Computed values

Crystal & Symmetry & Functional & Result \\
\hline
CdZn4Se2Te3 & R3m, #160 & HISS+SOC & conventional cell volume (hexagonal axes) 818.0 Å³; number of formula units Z 3 \\
Ni3InSnS2 & R-3m, #166 & r2SCAN & conventional cell volume (hexagonal axes, Z = 3) 340.4 Å³; volume per atom 16.21 Å³ \\
wurtzite zinc monoselenide & - & PET-MAD-S 1.6 (machine-learned potential) & conventional cell volume (Z = 2) 91.13 Å³ \\
NaLaSe2 & R-3m & PBEsol+D3(BJ) & conventional cell volume (hexagonal axes, 12 atoms) 314.9 Å³ \\
Mn4OsGa & C2/m, #12 & PET-OMat-S (machine-learned potential) & conventional cell volume (12 atoms) 158.4 Å³ \\
Nb10FeCo & I4/mmm, #139 & r2SCAN & conventional cell volume (24 atoms) 405.6 Å³ \\
PbCdSe2 & R-3m, #166 & PET-OMAD-S (machine-learned potential) & conventional cell volume (hexagonal axes) 302.2 Å³; number of atoms in the cell 12 \\
Li2Ba2ZrS5 & C2/m, #12 & r2SCAN+rVV10 & conventional cell volume 461.2 Å³; number of atoms in the cell 20; volume per atom 23.06 Å³ \\
4H-carborundum & - & rev-vdW-DF2 & conventional cell volume (Z = 4) 83.51 Å³ \\
SrCuBi & P-6m2, #187 & PBEsol & conventional cell volume (3 atoms) 81.61 Å³ \\
Fe2Pt3Ni & P2/m, #10 & EAM (force field) & conventional cell volume 76.51 Å³; number of formula units Z 1 \\
Sr4GeSeI2 & P2/m, #10 & AM05 & conventional cell volume 288.3 Å³; number of atoms in the cell 8 \\
CeMoO4Cl & P21/c, #14 & r2SCAN+U & conventional cell volume (28 atoms) 443.2 Å³ \\
CsIn2 & Imma & LDA & conventional cell volume (Z = 4) 400.3 Å³; volume per atom 33.36 Å³ \\
FeRhAl2 & P4/mmm, #123 & r2SCAN & conventional cell volume (4 atoms) 51.60 Å³ \\
Cs3KTe2Cl8I4 & P-4m2 & WC & conventional cell volume (18 atoms) 642.3 Å³ \\
Bi2S3 & R-3c & rev-vdW-DF2 & conventional cell volume (hexagonal axes, Z = 6) 855.3 Å³ \\
Li2TaNbO6 & R3, #146 & PBE & conventional cell volume (hexagonal axes) 325.5 Å³; number of formula units Z 3; volume per atom 10.85 Å³ \\
PbPSe3 & P21/c, #14 & PBEsol & conventional cell volume (Z = 4) 507.2 Å³ \\
YAl2BN4 & P2/m & MS0 & conventional cell volume 77.15 Å³; number of formula units Z 1 \\
NbRuZn4 & F-43m, #216 & r2SCAN & conventional cell volume (Z = 4) 330.7 Å³ \\
TiNb3B4 & Cm, #8 & r2SCAN & conventional cell volume 179.3 Å³; number of formula units Z 2 \\
ScPtCu & Cmcm, #63 & r2SCAN & conventional cell volume (12 atoms) 196.6 Å³; volume per atom 16.38 Å³ \\
HfTaW2Si2 & Fmm2, #42 & MACE-MPA-0 (machine-learned potential) & conventional cell volume 373.9 Å³; number of atoms in the cell 24; volume per atom 15.58 Å³ \\
La2Co4AsP3 & Amm2, #38 & PBEsol & conventional cell volume 315.0 Å³; number of formula units Z 2; volume per atom 15.75 Å³ \\
Ba3Ca3As4P2 & R32, #155 & r2SCAN & conventional cell volume (hexagonal axes, Z = 3) 1107 Å³; volume per atom 30.75 Å³ \\
Bi2PtIrO8 & P2/m, #10 & r2SCAN & conventional cell volume 159.0 Å³; number of atoms in the cell 12 \\
ordered Sc0.5Al0.5N & R-3m, #166 & WC & conventional cell volume (hexagonal axes, 12 atoms) 118.1 Å³ \\
Ti5TaFe6 & Immm & SevenNet-l3i5 (machine-learned potential) & conventional cell volume (24 atoms) 315.6 Å³ \\
HgZn2SSe2 & P3m1, #156 & PBEsol+D3 & conventional cell volume 139.2 Å³; number of formula units Z 1; volume per atom 23.21 Å³ \\
AgAuSe2 & C2/m, #12 & r2SCAN+rVV10 & conventional cell volume 178.6 Å³; number of formula units Z 2 \\
YbNiSb & F-43m & PET-OMat-S (machine-learned potential) & conventional cell volume (Z = 4) 247.1 Å³ \\